Zn<sub>2</sub>Sn<sub>2</sub>Sb<sub>3</sub>As (space group C2, #5)
functional: r2SCAN+rVV10
cell volume V: 472.2 Å³
number of formula units Z: 2

CdCl<sub>2</sub> (cadmium(II) chloride) (space group R-3m, #166)
functional: PBE+D3
unit-cell volume (hexagonal axes, 9 atoms): 229.0 Å³

Na<sub>2</sub>As<sub>2</sub>SnS<sub>6</sub> (space group P-3, #147)
functional: PBEsol
unit cell volume (11 atoms): 245.3 Å³

AgCNi<sub>3</sub> (space group Pm-3m, #221)
functional: PBE
unit-cell volume (Z = 1): 56.51 Å³

CaLaFeTiO<sub>6</sub> (space group Pc, #7)
functional: r2SCAN+U
unit cell volume: 235.2 Å³
number of formula units Z: 2

P<sub>4</sub>Se<sub>4</sub> (space group I-42m, #121)
functional: rev-vdW-DF2
unit-cell volume: 394.2 Å³
number of atoms in the cell: 16

β-gallium(II) selenide
functional: r2SCAN+rVV10
unit cell volume (8 atoms): 196.2 Å³
volume per atom: 24.53 Å³

Cd<sub>2</sub>Si<sub>2</sub>AsP<sub>3</sub> (space group C2, #5)
functional: r2SCANh
volume of the conventional unit cell: 348.3 Å³
number of formula units Z: 2

CsLaSnSe<sub>3</sub> (space group P2<sub>1</sub>/m, #11)
functional: r2SCAN+rVV10
cell volume V: 442.9 Å³
number of atoms in the cell: 12

CoAu2Ni2 (space group I4mm)
functional: MACE-MPA-0 (machine-learned potential)
unit-cell volume: 139.2 Å³
number of formula units Z: 2

Na₂PdI₆ (space group Fm-3m, cubic)
functional: r2SCAN
cell volume: 1359 Å³
number of atoms in the cell: 36

Mg<sub>4</sub>PtCu (space group I422, #97)
functional: HSE06
cell volume: 221.3 Å³
number of atoms in the cell: 12

CuMgCdInTe4 (space group I-4)
functional: r2SCAN+rVV10
cell volume (Z = 2): 509.8 Å³

YAlGa6N8 (space group C2/m)
functional: SevenNet-0 (machine-learned potential)
unit-cell volume: 329.9 Å³
number of formula units Z: 2

AlAsO<sub>4</sub> (aluminium arsenate) (space group P3<sub>1</sub>21, #152)
functional: MACE-MPA-0+D3(BJ) (machine-learned potential)
conventional cell volume (18 atoms): 251.0 Å³

suredaite (PbSnS<sub>3</sub>)
functional: r2SCAN
cell volume (Z = 4): 487.8 Å³

Sr<sub>2</sub>MnCoO<sub>6</sub> (space group Fm-3m, #225)
functional: PBE
conventional cell volume: 457.9 Å³
number of formula units Z: 4

LiTaO<sub>3</sub> (lithium tantalate) (space group Pm-3m, #221)
functional: optPBE-vdW
unit cell volume (Z = 1): 62.43 Å³
volume per atom: 12.49 Å³

Ga2TeS2 (space group I41md)
functional: r2SCAN+rVV10
cell volume: 507.0 Å³
number of formula units Z: 4

ZrFe<sub>2</sub>In (space group P4/mmm, #123)
functional: LDA
unit cell volume (4 atoms): 57.39 Å³
volume per atom: 14.35 Å³

LiTaPtCd (space group F-43m)
functional: PBEsol
unit cell volume: 248.5 Å³
number of formula units Z: 4

Hf<sub>4</sub>NbN<sub>5</sub> (space group I4/mmm, #139)
functional: PBEsol
conventional cell volume (Z = 2): 223.3 Å³

MgZnCd<sub>2</sub>O<sub>4</sub> (space group Amm2, #38)
functional: SCAN
unit cell volume: 232.8 Å³
number of formula units Z: 2

BaMn<sub>2</sub>SnO<sub>6</sub> (space group P4/mmm, #123)
functional: SevenNet-l3i5 (machine-learned potential)
volume of the unit cell: 122.0 Å³
number of atoms in the cell: 10
volume per atom: 12.20 Å³